Formula & Symmetry & Functional & Remark & Adsorption energy of H less that of OH by RPBE [eV] \\
\hline
Pd6S & P-31c & RPBE & −1.05 eV on another face & -1.40 \\